Simulation summary

## SrInAlO4 (P1)
DFT-r2SCAN results
magnetic moment: 0.00 μB/atom

## CePdGeH (P4/nmm)
DFT-r2SCAN results
magnetic moment: 0.00 μB/atom

## Ba3SrCa5 (P6_3/mcm)
DFT-r2SCAN results
magnetic moment: 0.02 μB/atom

## Tl3VF7 (Cm)
PBE+U results
magnetic moment: 0.09 μB/atom